{"compound": "Cu2 Fe1 Ga1 O4", "space_group": "P-3m1, trigonal", "method": "r2SCAN + SOC", "anisotropy constant K [MJ/m³]": 0.42, "E_MCA [meV per magnetic atom]": 0.23}
{"compound": "Al4 Ni15 Rh1", "space_group": "P4/mmm, tetragonal", "method": "r2SCAN + SOC", "anisotropy constant K [MJ/m³]": -0.15, "E_MCA [meV per magnetic atom]": -0.035, "spin magnetization μ₀M [T]": 0.37}
{"compound": "WCrCoIr", "space_group": "Pmmm", "method": "r2SCAN + SOC", "anisotropy constant K [MJ/m³]": 8.30, "E_MCA [meV per magnetic atom]": 1.4, "anisotropy field B_a [T]": 99, "κ (magnetic hardness)": 15.33, "spin magnetization μ₀M [T]": 0.21}
{"compound": "ordered MnTe0.5Se1.5", "space_group": "P-3m1, trigonal", "method": "r2SCAN + SOC", "anisotropy constant K [MJ/m³]": 3.52, "E_MCA [meV per magnetic atom]": 1.5, "anisotropy field B_a [T]": 16, "κ (magnetic hardness)": 3.92, "theoretical limit of the magnetic energy product (BH)_max [kJ/m³]": 57, "spin magnetization μ₀M [T]": 0.54}
{"compound": "Cr1 Mn1 Ni4 Sn2", "space_group": "R-3m, rhombohedral", "method": "r2SCAN + SOC", "anisotropy constant K [MJ/m³]": 0.059, "E_MCA [meV per magnetic atom]": 0.020, "anisotropy field B_a [T]": 0.17, "κ (magnetic hardness)": 0.30, "theoretical limit of the magnetic energy product (BH)_max [kJ/m³]": 97, "spin magnetization μ₀M [T]": 0.90}
{"compound": "Mn2Co2IrPtGa2", "space_group": "P-4m2", "method": "r2SCAN + SOC", "anisotropy constant K [MJ/m³]": -0.94, "spin magnetization μ₀M [T]": 1.06}
{"compound": "Co7 Nb2", "space_group": "Fmmm, orthorhombic", "method": "r2SCAN + SOC", "anisotropy constant K [MJ/m³]": 0.60, "E_MCA [meV per magnetic atom]": 0.059, "anisotropy field B_a [T]": 1.5, "κ (magnetic hardness)": 0.84, "theoretical limit of the magnetic energy product (BH)_max [kJ/m³]": 214, "spin magnetization μ₀M [T]": 1.04}
{"compound": "Ga1 Mn2 Ti1", "space_group": "P4/mmm, tetragonal", "method": "r2SCAN + SOC", "anisotropy constant K [MJ/m³]": 0.69, "E_MCA [meV per magnetic atom]": 0.12, "anisotropy field B_a [T]": 2.3, "κ (magnetic hardness)": 1.23, "theoretical limit of the magnetic energy product (BH)_max [kJ/m³]": 115, "spin magnetization μ₀M [T]": 0.76}
{"compound": "Fe1 Ga2 Rh4 Y1", "space_group": "P4/mmm, tetragonal", "method": "r2SCAN + SOC", "anisotropy constant K [MJ/m³]": -0.47, "E_MCA [meV per magnetic atom]": -0.35, "spin magnetization μ₀M [T]": 0.43}
{"compound": "ordered VSe0.5S1.5", "space_group": "C2/m, monoclinic", "method": "r2SCAN + SOC", "anisotropy constant K [MJ/m³]": 0.14, "E_MCA [meV per magnetic atom]": 0.050, "anisotropy field B_a [T]": 1.7, "κ (magnetic hardness)": 2.00, "theoretical limit of the magnetic energy product (BH)_max [kJ/m³]": 9, "spin magnetization μ₀M [T]": 0.21}
{"compound": "Ca2Fe2O5", "space_group": "Fmmm", "method": "r2SCAN + SOC", "anisotropy constant K [MJ/m³]": 0.13, "E_MCA [meV per magnetic atom]": 0.046}
{"compound": "Ca1 Cr1 Cu1 S3", "space_group": "P21/m, monoclinic", "method": "r2SCAN + SOC", "anisotropy constant K [MJ/m³]": 0.035}
{"compound": "NaMn2InCl6", "space_group": "C2/c", "method": "r2SCAN + SOC", "anisotropy constant K [MJ/m³]": 0.0040, "E_MCA [meV per magnetic atom]": 0.0033}
{"compound": "MnSb3", "space_group": "Pnma", "method": "r2SCAN + SOC", "anisotropy constant K [MJ/m³]": 0.99, "E_MCA [meV per magnetic atom]": 0.68, "anisotropy field B_a [T]": 6.4, "κ (magnetic hardness)": 2.87, "theoretical limit of the magnetic energy product (BH)_max [kJ/m³]": 30, "spin magnetization μ₀M [T]": 0.39}
{"compound": "Ru2 Ti1 V1", "space_group": "Fm-3m, cubic", "method": "r2SCAN + SOC", "anisotropy constant K [MJ/m³]": 0.62, "E_MCA [meV per magnetic atom]": 0.21}
{"compound": "Fe1 In1 Pd6", "space_group": "P4/mmm, tetragonal", "method": "r2SCAN + SOC", "anisotropy constant K [MJ/m³]": -0.23, "E_MCA [meV per magnetic atom]": -0.17, "spin magnetization μ₀M [T]": 0.44}